With r2SCAN+rVV10, we obtain for the K2PdCl6(110)/RbGeI3(110) interface a work of separation of 0.168 J/m², a shortest distance across of 2.51 Å and an interface dipole of 0.660 eV.

Calculations on P4/mmm TaRu(101) on Fm-3m TaN(100) with r2SCAN+rVV10 yield a work of separation of 4.04 J/m², a shortest distance across of 2.13 Å and a contact potential of 1.46 eV.

With r2SCAN+rVV10, we obtain for the TcP3(100)/Ga4GeO8(20-1) interface a work of separation of 0.47 J/m², a shortest distance across of 1.71 Å and an interface dipole of -0.52 eV.

Calculations on the MgO(100)/MoO3(100) interface with r2SCAN+rVV10 yield a work of separation of 0.31 J/m², a shortest distance across of 2.33 Å and an interface dipole of -1.32 eV.

Calculations on Pmmn TaNi3(010) on P4/nmm TaMoN(001) with r2SCAN+rVV10 yield a work of separation of 3.80 J/m², a shortest distance across of 1.97 Å and a contact potential of 1.12 eV.

With r2SCAN+rVV10, we obtain for the GaP(100)/BaSnF6(10-10) interface a work of separation of 0.36 J/m², a shortest distance across of 2.23 Å and an interface dipole of 0.51 eV.

Calculations on the Ge(111)/CaF2(111) interface with r2SCAN+rVV10 yield a work of separation of 0.353 J/m², a shortest distance across of 3.31 Å and an interface dipole of 0.303 eV.

With r2SCAN+rVV10, we obtain for the CaTe(100)/orthorhombic BaTiO3(100) interface a work of separation of 0.664 J/m², a shortest distance across of 2.38 Å and an interface dipole of 0.323 eV.